Task: estimate the HSE06 result for tetragonal Rb2TlPaF8 (space group I-4m2).
Answer: calculated least direct gap 4.93 eV, calculated band gap with spin-orbit coupling 4.69 eV and calculated least direct gap with spin-orbit coupling 4.72 eV

Task: estimate the r²SCAN+U result for monoclinic VB2O4 (space group C2/c).
Answer: rms displacement along one axis at 298 K (V) 0.054 Å, rms displacement along one axis at 298 K (B) 0.058 Å and rms displacement along one axis at 298 K (O) 0.059 Å

Task: estimate the r²SCAN+rVV10 result for a film of rhombohedral PdCoO2(0001) on cubic ZnS(111)A (remark: this method failed a lab check: work of separation).
Answer: work of separation 2.19 J/m²

Task: estimate the r2SCAN result for tetragonal Pt5Zn4Ga (space group P4/mmm).
Answer: interband ε2 (0.5 eV) 32, interband ε2 (0.75 eV) 17, interband ε2 (1 eV) 13, interband ε2 (1.25 eV) 16, interband ε2 (1.5 eV) 13 and interband ε2 (2 eV) 12

Q: What does r2SCAN give for AmPO4 (space group P21/c)?
A: The nearest neighbours (P–O) is 1.54 Å and the nearest neighbours (Am–O) is 2.42 Å.

Task: estimate the r2SCAN result for Ta2NiGa3 (space group P63/mmc).
Answer: reflectance (450 nm) 49 %, reflectance (550 nm) 51 %, reflectance (633 nm) 48 % and reflectance (650 nm) 47 %

Task: estimate the r²SCAN + SOC result for orthorhombic Cu2HgSnSe4 (space group Pmn21) (remark: The undoped crystal's own electrons and holes change the coefficient by 10 μV/K or more up to 10¹⁹ per cm³ at 300 K, up to 10²⁰ at 600 K and up to 10²⁰ at 900 K, and the second set's often at heavier doping and lower temperature too. Those values, of which some even have their sign reversed, hang on the gap, and on giving electrons and holes the same relaxation time. r2SCAN can close a real gap).
Answer: undoped conductivity over relaxation time (c, 300 K) 0.81 ×10¹⁸ per Ω m s, undoped conductivity over relaxation time (c, 600 K) 2.3 ×10¹⁸ per Ω m s and undoped conductivity over relaxation time (c, 900 K) 4.1 ×10¹⁸ per Ω m s

Task: estimate the r2SCAN result for rhombohedral Pb4Ho3ScO14 (space group R-3m).
Answer: formation energy -2.26 eV/atom

Q: What does r²SCAN+rVV10 give for monoclinic C9H4N2O4Pb (space group P21/c)?
A: The volume is 10.2 Å³/atom.

Task: estimate the r²SCANh result for BaSeI (space group C2/m).
Answer: volume 39.8 Å³/atom

Q: What does r2SCAN give for CoNi3 (space group Pmm2)?
A: The mean Bader basin volume (Co) is 10.4 Å³ and the mean Bader basin volume (Ni) is 10.6 Å³.

Task: estimate the r²SCAN+rVV10 result for tetragonal LaLuAl2O6 (space group P4/mmm) (remark: doubtful: it includes the strain energy of another functional's geometry).
Answer: formation energy -3.65 eV/atom

Task: estimate the r²SCAN+rVV10 result for tetragonal C2HK5N4 (space group P4/ncc).
Answer: mean electron effective mass 2.30 m_e

Task: estimate the SevenNet-l3i5 (machine-learned potential) result for trigonal MgAs2O6 (space group P-31m).
Answer: formation energy -1.59 eV/atom

Task: estimate the r2SCAN result for orthorhombic Y6AgZn5 (space group Cmmm) (remark: metallic, and in good metals electrons carry most of the heat).
Answer: bulk over shear modulus 1.88, longitudinal sound speed 4.40 km/s, transverse sound speed 2.45 km/s, mean sound speed 2.73 km/s, Debye temperature 287 K and minimum lattice thermal conductivity 0.64 W/(m K)

Task: estimate the r2SCAN result for KCrP2O5S2 (space group C2).
Answer: volume 18.6 Å³/atom